Simulation summary

formula  space group  functional  remark  largest site-resolved magnetic moment [μB]  magnetisation μ0M [T]  energy gain of the FM state over the most stable alternative spin configuration [meV per magnetic atom]
BiRuF7  P212121  r2SCAN+rVV10  the magnetic order is undecided  1.15  0.00  -1